With r²SCAN, we obtain for RhBiAs in P21/c, no. 14 a shortest Rh–As bond length of 2.44 angstrom and a shortest Rh–Bi bond length of 2.75 angstrom.

Calculations on Ca2ScOsO6 in P21/c, no. 14 with r²SCAN yield a shortest Os–O bond length of 1.96 angstrom, a shortest Sc–O bond length of 2.08 angstrom and a shortest Ca–O bond length of 2.34 angstrom.

With r²SCAN, we obtain for V7Ga3 in C2/m, no. 12 a shortest V–Ga bond length of 2.55 angstrom and a dNN(V–V) of 2.61 angstrom.

With r²SCAN, we obtain for MgFe3Rh4 in R-3m, no. 166 a shortest Fe–Rh bond length of 2.55 angstrom and a shortest Mg–Rh bond length of 2.63 angstrom.

With r²SCAN, we obtain for Mg2Zr3TaN6 in C2/m, no. 12 a shortest Ta–N bond length of 2.18 angstrom, a shortest Mg–N bond length of 2.22 angstrom and a shortest Zr–N bond length of 2.26 angstrom.

Calculations on Sr5Zn4Ga in P4/mmm, no. 123 with r²SCAN yield a shortest Sr–Zn bond length of 3.35 angstrom and a shortest Sr–Ga bond length of 3.36 angstrom.

Calculations on Tl3MnBr6 in P-1 with r²SCAN+U+rVV10 yield a shortest Mn–Br bond length of 2.57 angstrom and a shortest Tl–Br bond length of 2.74 angstrom.

Calculations on Sr2Au3Sn in Pmm2, no. 25 with r²SCAN yield a shortest Au–Sn bond length of 2.71 angstrom, a dNN(Au–Au) of 2.81 angstrom and a shortest Sr–Au bond length of 3.28 angstrom.

Calculations on InZr2Te4 in P2/m, no. 10 with r²SCAN+rVV10 yield a shortest Zr–Te bond length of 2.91 angstrom and a shortest In–Te bond length of 3.30 angstrom.

With r²SCAN+rVV10, we obtain for Ba2DyPaS6 in P21/c, no. 14 a shortest Pa–S bond length of 2.62 angstrom, a shortest Dy–S bond length of 2.69 angstrom and a shortest Ba–S bond length of 3.15 angstrom.

With r²SCAN, we obtain for Sr2EuPaO6 in C2/m, no. 12 a shortest Pa–O bond length of 2.18 angstrom, a shortest Eu–O bond length of 2.29 angstrom and a shortest Sr–O bond length of 2.49 angstrom.

Calculations on Cd2PdCl6 in C2/c, no. 15 with r²SCAN+rVV10 yield a shortest Pd–Cl bond length of 2.30 angstrom and a shortest Cd–Cl bond length of 2.46 angstrom.

Calculations on MgRh6In5 in Cmmm, no. 65 with r²SCAN yield a shortest Rh–In bond length of 2.73 angstrom and a shortest Mg–Rh bond length of 2.76 angstrom.

Calculations on Ba2Au3Sn4As in P-4m2 with r²SCAN yield a shortest Au–Sn bond length of 2.73 angstrom, a shortest Sn–As bond length of 2.82 angstrom and a shortest Ba–Au bond length of 3.60 angstrom.

With r²SCAN, we obtain for Pt8Sn in I4/mmm, no. 139 a dNN(Pt–Pt) of 2.81 angstrom and a shortest Pt–Sn bond length of 2.81 angstrom.

With r²SCAN, we obtain for Li6Pd2O7 in P-1, no. 2 a shortest Li–O bond length of 1.91 angstrom and a shortest Pd–O bond length of 1.98 angstrom.

With r²SCAN, we obtain for Nb6FeRu5 in C2/m a shortest Nb–Fe bond length of 2.66 angstrom and a shortest Nb–Ru bond length of 2.69 angstrom.

With r²SCAN+U, we obtain for Li4FeSbO6 in C2 a shortest Sb–O bond length of 1.98 angstrom, a shortest Fe–O bond length of 2.02 angstrom and a shortest Li–O bond length of 2.07 angstrom.

Calculations on Ba2CuSnS5 in Cmc21, no. 36 with r²SCAN+rVV10 yield a shortest Cu–S bond length of 2.23 angstrom, a shortest Sn–S bond length of 2.47 angstrom and a shortest Ba–S bond length of 3.06 angstrom.

With r²SCAN, we obtain for Ac2O2Te in I4/mmm, no. 139 a shortest Ac–O bond length of 2.48 angstrom and a shortest Ac–Te bond length of 3.70 angstrom.

Calculations on Ca6RuSb2 in P-62m, no. 189 with r²SCAN+rVV10 yield a shortest Ca–Ru bond length of 2.96 angstrom and a shortest Ca–Sb bond length of 3.19 angstrom.

With r²SCAN, we obtain for Ta2VRu3 in Pmma, no. 51 a shortest V–Ru bond length of 2.53 angstrom and a shortest Ta–Ru bond length of 2.65 angstrom.

With r²SCAN+rVV10, we obtain for C7H7N2O8Pr in P-1 a shortest O–H bond length of 0.98 angstrom, a shortest C–H bond length of 1.08 angstrom, a shortest C–O bond length of 1.24 angstrom, a shortest C–N bond length of 1.33 angstrom and a shortest Pr–O bond length of 2.48 angstrom.

Calculations on C28H28Cl2Sn2 in P-1, no. 2 with r²SCAN+rVV10 yield a shortest C–H bond length of 1.08 angstrom, a dNN(C–C) of 1.39 angstrom, a shortest Sn–C bond length of 2.14 angstrom and a shortest Sn–Cl bond length of 2.42 angstrom.